Computed values

barium aluminum tantalate (Fm3̄m); HSE06+BSE; binding energy of the lowest direct exciton 0.763 eV; refractive index at 589 nm with excitons 2.206
Ti₂MnCoIr₂Ga₂ (P4̄m2); r2SCAN; unscreened plasma energy of free electrons 2.55 eV; least unscreened plasma energy over polarisations 2.49 eV; lowest plasmon 16.46 eV; sunlight absorbed by an opaque piece 51 %; daylight through a 10 nm film 24 %; width of hyperbolic range 0.00 eV
Sc₃Fe₂Si₃ (Cmcm); r2SCAN; density 4.29 g/cm³; energy above competing phases 4 meV/atom; cohesive energy 5.10 eV/atom; states at Fermi level 0.35 per eV per atom
In₅Al₂As₄Sb₃ (Cm), point defect V(Al)× (next to 3 As and 1 Sb), 28-atom supercell, referenced to the pure elements; r2SCAN; defect formation energy 3.33 eV
β-potassium carbonate (C2/c), point defect Ag(K), 4e (0, 0.33, 0.25); r2SCAN with HSE06 band edges; zero phonon line (hole capture at charge -2) 4.08 eV; relaxation energy (hole capture at charge -2) 1.17 eV; mean phonon energy (hole capture at charge -2) 34 meV; lower bound on the Huang Rhys factor (hole capture at charge -2) 34.8; classical barrier to nonradiative capture (hole capture at charge -2) 1.82 eV; emission peak if radiative (hole capture at charge -2) 2.91 eV
VW₂GeSi₅ (010) (Fmm2), t_film = 13.6 Å; PBEsol; density of states within about 0.2 eV of the Fermi level 0.572 states/eV per atom
Ag₂NaTa₃O₉ (P3̄m1); r2SCAN+D3(BJ)-ATM (remark: without LO-TO splitting); top optical phonon 955 cm⁻¹
Ta₅Sn₂Si (I4/mcm); r2SCAN; electrons per atom (filled shells, Ta 5d) 4.2; band centre from the Fermi level (filled shells, Ta 5d) -2.46 eV; electrons per atom (filled shells, Sn 5s) 1.2; band centre from the Fermi level (filled shells, Sn 5s) -8.82 eV; electrons per atom (filled shells, Sn 5p) 2.9; band centre from the Fermi level (filled shells, Sn 5p) -3.85 eV
BaTb2S4 (Pnma), at 600 K; r2SCAN+rVV10; median speed (heat carriers along the best direction) 1.8 km/s; median lifetime (heat carriers along the best direction) 5.5 ps
KCu₄AsS₄ (P2₁), point defect Ba(K); r2SCAN with HSE06 band edges (remark: further charges may be stable); emission width at 300 K (hole capture at charge -1) 0.30 eV
Rb₂YbNb₂O₇ (I4/mmm); r2SCAN; daylight through a 10 nm film 93 %; width of hyperbolic range 0.44 eV; mean interband ε2 from 800 to 2500 nm 0.84
Dy₂Pd₂In (P4/mbm); isotropic Eliashberg theory in r2SCAN; superconducting temperature by isotropic Eliashberg theory in r2SCAN, with any correction for spin-orbit coupling 0.1 K
C₁₀H₅ClO₃ (P1̄); r2SCAN+rVV10; electron density of states mass 8.4 m_e; effective density of conduction states at 300 K 6.1e+20 per cm³; distance to the next conduction band 0.02 eV; hole mass 19 m_e; hole density of states mass 14 m_e; effective density of valence states at 300 K 1.3e+21 per cm³
C₂₀H₈Br₂O₂ (P2₁/c); r2SCAN+rVV10; mean electron mass 3.30 electron masses
Be2SiS4 (I-42m); HSE06; energy of formation -0.95 eV per atom
L11 PtCu (R-3m); r2SCAN; density 15.77 g/cm³; energy above competing phases -24 meV/atom; cohesive energy 4.97 eV/atom; states at Fermi level 0.38 per eV per atom [lab value: PtCu (rhombohedral mineral, R-3m): density = 15.63 g/cm³ (calculated from X-ray cell)]